According to r2SCAN+rVV10, monoclinic Rb2TcI4Br2 in #12 has a Neel temperature of 13 K, a mean field temperature of 25 K, a Curie Weiss temperature of -60 K, a magnon bandwidth of 7.3 meV and a fastest magnon speed of 6.3 km/s. According to r2SCAN, the MoPt2-type VPt2 (011) surface (Pt-terminated, with V beneath) has an outer atoms move out from slab middle (Pt) of 0.00 Å. According to r2SCAN+rVV10, GdCl3·6H2O in P2/c has a calculated band gap of 4.98 eV. According to r2SCAN with HSE06 band edges, a lanthanum substitutional on barium (La_Ba) in orthorhombic barium yttrium oxide (BaY2O4) in #62 (remark: further charges may be stable) has a unpaired electrons (charge +1) of 0.00 and a unpaired electrons (charge 0) of 1. At the r2SCAN level, V2NiRh in I4/mmm shows a width of hyperbolic range of 0.00 eV and a mean interband ε2 from 800 to 2500 nm of 41. At the Stillinger-Weber (force field) level, tetragonal ordered ZnSe0.8Te0.2 in #119 (+1% (100) biaxial strain) shows an energy relative to the unstrained cell of 1.894 meV/atom and a mean in-plane stress, positive in tension of 1.252 GPa. At the MEAM (force field) level, tetragonal Mn4Fe4Ni in #139 shows a lowest optical phonon at the zone centre (negative if imaginary) of 90.56 cm⁻¹. According to r2SCAN+U, triclinic CoP2O7 in #2 has an electrons per atom (filled shells, Co 3d) of 6.7, an electrons per atom (filled shells, P 3p) of 1.0 and an electrons per atom (filled shells, O 2p) of 5.0. At the r2SCAN level, tetragonal KNaLaBiO5 in #129 shows an electrons per atom (filled shells, Bi 6s) of 1.0, a band centre from the valence band top (filled shells, Bi 6s) of -7.96 eV, an electrons per atom (filled shells, Bi 6p) of 1.2, a band centre from the valence band top (filled shells, Bi 6p) of -3.18 eV, an electrons per atom (filled shells, O 2p) of 5.0 and a band centre from the valence band top (filled shells, O 2p) of -1.22 eV. At the r2SCAN+rVV10 level, cubic NbRuSb(110) covered by cubic LaPd3(110) shows a shortest distance across of 2.64 Å and an interface dipole of -0.09 eV. At the r2SCAN level, monoclinic IrGa in #12 shows a plasma frequency of 4.77 eV, a rms Fermi velocity of 7.45 ×10⁵ m/s, a resistivity times mean free path of 16.8 ×10⁻¹⁶ Ω m², a lowest plasma frequency of 3.10 eV, a highest plasma frequency of 5.59 eV and a resistivity times mean free path along best axis of 11.9 ×10⁻¹⁶ Ω m². According to HSE06, trigonal CsAgPbF6 in #149 has a volume of 23.2 Å³/atom. At the r2SCAN shifted to the HSE06 gap level, tetragonal Ag2AuAsS4 in #82 shows a refractive index at 589 nm (across c) of 3.12 and a refractive index at 589 nm (along c) of 3.79. At the r2SCAN+rVV10 with HSE06 band edges level, a film of rhombohedral CdCl2(0001) on cubic GaAs(111)A, coincidence cell 2 shows a valence offset (film less substrate) of -4.26 eV and a conduction offset (film less substrate) of -0.707 eV. According to HSE06, a beryllium substitutional on gallium next to a silicon substitutional on antimony (Be_Ga–Si_Sb) in cubic gallium antimonide has a net spin moment (charge -2) of 0 μB. According to PBE0, an indium vacancy (V_In) in bixbyite indium(III) oxide has a transition level above valence band (0/-3) of 2.47 eV.